First-principles data

| formula | space group | case | theory | remark | E_f [eV/atom] |
|---|---|---|---|---|---|
| GaFe5 | P4/mmm | - | BLYP | doubtful: it includes the strain energy of another functional's geometry | 0.09 |
| Ta5Si2.25Ga0.75 | I4/mcm | random substitutional alloy | r²SCAN | - | -0.61 |
| Cu5MgSc6 | Cmmm | - | r²SCAN | - | -0.20 |
| Co2Na6O5 | P4_2/mnm | - | r2SCAN+U | - | -1.37 |
| TiPt6Sn | R-3m | - | r²SCAN | - | -0.66 |
| CuTlK2Br5 | Cmc2_1 | - | r2SCAN+U+rVV10 | - | -1.21 |
| Al4TiY | F-43m | - | r²SCAN | - | -0.44 |
| Th3P4-type La3Te4 | - | - | GGA-PBEsol | - | -1.62 |
| Ba2CaOsN4 | Pmmn | - | r²SCAN | - | -0.69 |
| AgBaSeF | P4/nmm | - | HSE | - | -2.23 |
| Ga2InGe3 | R3m | - | r²SCAN | - | 0.07 |
| ordered Al1.5Ga0.5S3 | P1 | - | GGA-PBEsol | - | -0.97 |
| La4Zn2Mg | R-3m | - | r²SCAN | - | -0.16 |
| ordered In0.25Al0.75P | P3m1 | - | r2SCAN+rVV10 | - | -0.61 |
| Al3LaBr12 | P3_121 | - | r2SCAN+rVV10 | - | -1.50 |
| In4AsP2Te | Cmmm | - | HSE | - | -0.09 |